Calculated properties

crystal & symmetry & theory & result \\
\hline
La$_{4}$Ni$_{3}$PtO$_{10}$ & P-1, triclinic & HSE06 & volume of the unit cell 236.4 Å³; number of formula units Z 1; volume per atom 13.13 Å³ \\
CuTeF$_{6}$ & Fm-3m, cubic & SevenNet-0 (machine-learned potential) & volume of the unit cell (32 atoms) 552.7 Å³ \\
SbS & P-3m1, trigonal & r2SCAN+rVV10 & volume of the unit cell (12 atoms) 309.4 Å³; volume per atom 25.78 Å³ \\
LaMg$_{4}$Co & Pmma, orthorhombic & r²SCAN & volume of the unit cell 271.9 Å³; number of atoms in the cell 12 \\
WMoRh$_{2}$ & Pmmm, orthorhombic & PET-OMat-S (machine-learned potential) & volume of the unit cell 59.36 Å³; number of atoms in the cell 4; volume per atom 14.84 Å³ \\
BaSrTi$_{2}$O$_{6}$ & R3m, rhombohedral & MACE-MPA-0 (machine-learned potential) & volume of the unit cell (hexagonal axes) 387.8 Å³; number of atoms in the cell 30 \\
AgScMoO$_{5}$ & P2$_{1}$2$_{1}$2$_{1}$, orthorhombic & r²SCAN & volume of the unit cell (32 atoms) 452.2 Å³ \\
chalcopyrite AgInSe$_{2}$ & I-42d, tetragonal & PBE & volume of the unit cell 463.5 Å³; number of formula units Z 4 \\
BaYAgSTeSe & Cmc2$_{1}$, orthorhombic & r²SCAN & volume of the unit cell (Z = 4) 669.2 Å³ \\
In$_{3}$GaP$_{4}$ & Cm, monoclinic & PET-OMat-S (machine-learned potential) & volume of the unit cell 399.5 Å³; number of formula units Z 2 \\
Ir$_{2}$Sn & Pnma, orthorhombic & r²SCAN & volume of the unit cell 192.4 Å³; number of atoms in the cell 12 \\
NbW$_{2}$Mo$_{3}$ & C2/m, monoclinic & r²SCAN & volume of the unit cell 193.3 Å³; number of atoms in the cell 12 \\
LaAlO & P4/nmm, tetragonal & PBEsol & volume of the unit cell 131.5 Å³; number of atoms in the cell 6 \\
Zn$_{4}$InGaO$_{7}$ & P6$_{3}$/mmc, hexagonal & MACE-MPA-0 (machine-learned potential) & volume of the unit cell 321.1 Å³; number of atoms in the cell 26 \\
AgNb$_{2}$Te$_{4}$ & Pm, monoclinic & r2SCAN+rVV10 & volume of the unit cell 181.3 Å³; number of formula units Z 1 \\
antifluorite Li$_{2}$Se & - & PBEsol & volume of the unit cell (12 atoms) 210.3 Å³ \\